First-principles data

Within r2SCAN+rVV10, C2H6N8O5 (space group P-1, No. 2) is found to have a bulk modulus of 20 GPa. Within DFT (r2SCAN), Rb3IrO4 (space group I4/mmm) is found to have a bulk modulus of 37 GPa.